DFT results

Within HSE06 with spin-orbit coupling, CsTaI6 (space group R-3) is found to have a Rashba character of the spin texture around the conduction band minimum in HSE06 of 0.0 %, a valley splitting Δ_v of the valence band edge at the HSE06 level of 0.000 meV and a difference between the minimum direct gap and the fundamental gap (HSE06+SOC) of 0.07 eV.